Simulation summary

compound & space group & method & result \\
\hline
PbCu2SiTe4 & I222 & HSE & computed band gap 0.64 eV \\
Bi1 C2 P1 Sc4 & P$\bar{6}$m2 & r²SCAN & V$_{zz}$ at the C nucleus 0.41 ×10²¹ V/m²; carbon electric field gradient (EFG) asymmetry parameter 0.00; V$_{zz}$ at the Bi nucleus -89.5 ×10²¹ V/m²; bismuth electric field gradient (EFG) asymmetry parameter 0.00; absolute value of the nuclear quadrupole coupling constant of bismuth 913 MHz; highest NQR transition frequency for Bi 152 MHz \\
In1 Si2 Zr1 & P4/mmm & LAK & N(E) within ~0.2 eV of E$_{F}$ 0.546 states/eV per atom \\
La6RhSb2 & P-62m & r2SCAN+rVV10 & La-5d N(E$_{F}$) per eV per La atom 1.02; La-4f N(E$_{F}$) per eV per La atom 0.093; Rh-4d N(E$_{F}$) per eV per Rh atom 0.27; Sb-5s N(E$_{F}$) per eV per Sb atom 0.017; Sb-5p N(E$_{F}$) per eV per Sb atom 0.13 \\